Computed values

HSE06 predicts that TiCoNiZn (F222) has a cell volume (16 atoms) of 193.1 Å³.
r2SCAN+U gives K2MoF5 (No. 19) a cell volume of 532.8 Å³ and a number of atoms in the cell of 32.
SevenNet-0 (machine-learned potential) predicts that Mn5ZnGa4 (No. 123) has a cell volume of 134.2 Å³ and a number of atoms in the cell of 10.
AM05 predicts that Zr3TaC (No. 221) has a cell volume of 91.47 Å³, a number of atoms in the cell of 5 and a volume per atom of 18.29 Å³.
r²SCAN predicts that Sr6Nb2O11 (No. 1) has a cell volume of 585.6 Å³ and a number of formula units Z of 2.
vdW-DF-cx gives SnTi3N4Cl4 (No. 35) a cell volume (Z = 2) of 420.4 Å³.
PET-MAD-S 1.6 (machine-learned potential) predicts that RuRh (C2/m) has a cell volume of 108.5 Å³, a number of formula units Z of 4 and a volume per atom of 13.56 Å³.
PET-MAD-S 1.6 (machine-learned potential) predicts that zinc-blende InN has a cell volume of 124.7 Å³ and a number of atoms in the cell of 8.